First-principles data

revPBE+U run on Mg3ZnO4 [R-3m] finished: cell volume V (hexagonal axes) = 233.1 Å³, number of formula units Z = 3
PET-OMAD-S+D3(BJ) (machine-learned potential) run on GaAlP2 [P3m1] finished: cell volume V = 237.1 Å³, number of formula units Z = 3, volume per atom = 19.76 Å³
r2SCAN meta-GGA run on Cs2BaV2O7 [R-3m] finished: cell volume V (hexagonal axes, 36 atoms) = 854.3 Å³
PET-MAD-S 1.6 (machine-learned potential) run on Pt5Ge [C2/m] finished: cell volume V = 369.9 Å³, number of atoms in the cell = 24
DFT-LDA run on GeSi5 [P3m1] finished: cell volume V = 241.5 Å³, number of formula units Z = 2, volume per atom = 20.12 Å³
CHGNet 0.3.0 (machine-learned potential) run on ZrSi4C3Ge2 [R3m] (remark: doubtful: it relaxed to a cell whose proportions differ from the given one's by over 8%) finished: cell volume V (hexagonal axes, Z = 3) = 425.9 Å³
MACE-MPA-0 (machine-learned potential) run on ZrIn3N4 [Pm-3m] finished: cell volume V = 105.1 Å³, number of atoms in the cell = 8, volume per atom = 13.14 Å³
r2SCAN meta-GGA run on ScTaRu2 [Fm-3m] finished: cell volume V (16 atoms) = 253.4 Å³
DFT (PBEsol) run on Y2O2Te [I4/mmm] finished: cell volume V (Z = 2) = 186.0 Å³
rev-vdW-DF2 run on NaZnI3 [C2/m] finished: cell volume V = 710.2 Å³, number of formula units Z = 4
r2SCAN meta-GGA run on Li2Ag2MgF6 [C2/m] finished: cell volume V = 259.6 Å³, number of atoms in the cell = 22
r2SCAN meta-GGA run on Ru4Al5Ge [Cmmm] finished: cell volume V (20 atoms) = 270.3 Å³, volume per atom = 13.52 Å³
DFT (PBEsol) run on Ca7Mg(O2)8 [P1] finished: cell volume V (24 atoms) = 286.3 Å³
optPBE-vdW run on Ti3Ir2NiZn3 [P-62m] finished: cell volume V = 133.7 Å³, number of formula units Z = 1
PET-MAD-S 1.6 (machine-learned potential) run on NbWMo3 [I4mm] finished: cell volume V = 162.5 Å³, number of atoms in the cell = 10, volume per atom = 16.25 Å³
DFT (PBEsol) run on LiZnCdGaSe4 [I-4] finished: cell volume V (Z = 2) = 386.1 Å³, volume per atom = 24.13 Å³
r²SCAN+rVV10 run on Tb3TiBi5 [P63/mcm] finished: cell volume V = 484.6 Å³, number of atoms in the cell = 18
DFT (PBEsol) run on Ca2LuWO6 [C2/m] finished: cell volume V = 253.0 Å³, number of formula units Z = 2, volume per atom = 12.65 Å³
PET-OMAD-S (machine-learned potential) run on LiCuHPS4 [P1] finished: cell volume V (Z = 1) = 137.2 Å³, volume per atom = 17.15 Å³
r2SCAN meta-GGA run on Fe16Al4Ge3O32 [P1] finished: cell volume V = 571.5 Å³, number of formula units Z = 1
MACE-MPA-0 (machine-learned potential) run on Ba4SrAu2O8 [I4/mmm] finished: cell volume V = 535.4 Å³, number of atoms in the cell = 30, volume per atom = 17.85 Å³
DFT (PBEsol) run on Al5GaAs6 [P31m] finished: cell volume V (12 atoms) = 275.6 Å³
r2SCAN meta-GGA run on Li5Ru6Rh4Si5 [I4/mmm] finished: cell volume V (40 atoms) = 476.8 Å³
HSE06 hybrid DFT run on CsScBiH [P3m1] finished: cell volume V (Z = 1) = 139.4 Å³